| compound | space group | case | theory | remark | result |
|---|---|---|---|---|---|
| Zn5SeTe4 | I-4 | - | SevenNet-0 (machine-learned potential) | - | formation energy -0.53 eV/atom |
| barium zirconium ruthenium oxide (Ba₃ZrRuO₇) | I4mm | (101) surface, terminated by Ba over O, Ba and O | r²SCAN | - | work function 1.85 eV |
| magnesium tin silicide (Mg₈Sn₂Si) | C2/m | - | r²SCAN | metallic, and in good metals electrons carry most of the heat | bulk over shear modulus 3.01; longitudinal sound speed 4.33 km/s; transverse sound speed 2.08 km/s; mean sound speed 2.34 km/s; Debye temperature 245 K; minimum lattice thermal conductivity 0.58 W/(m K) |
| glassy Si-Ba-O (cation ratio Si:Ba = 62:38) | - | - | r2SCAN+rVV10 | a learned potential made the glass | Cahill-Pohl minimum thermal conductivity at 300 K 0.77 W/(m K); Cahill-Pohl minimum thermal conductivity at high temperature 0.84 W/(m K); longitudinal speed of sound 4.50 km/s; transverse speed of sound 2.48 km/s |
| Tb-Fe-Ga compound Tb₂FeGa₈ | P4/mmm | - | r²SCAN | - | field gradient Vzz (Fe) 0.80 ×10²¹ V/m²; field gradient's asymmetry (Fe) 0.00 |
| manganese tin sulfide (Mn₃Sn₂S₂) | R3̄m | - | r²SCAN | metallic, and in good metals electrons carry most of the heat | bulk over shear modulus 1.40; longitudinal sound speed 3.97 km/s; transverse sound speed 2.40 km/s; mean sound speed 2.65 km/s; Debye temperature 294 K; minimum lattice thermal conductivity 0.68 W/(m K) |
| titanium vanadium carbide (TiVC₂) | Pmmn | spin-orbit: if heavy | linear response in r2SCAN | - | electron-phonon coupling λ 0.80 |
| Sc7Mg5 | Cm | - | r²SCAN | - | shear modulus 25.8 GPa; Young's modulus 65.8 GPa; Poisson ratio 0.27; density 2.51 g/cm³; hydrostatic bulk modulus 48.6 GPa; universal anisotropy index 0.60 |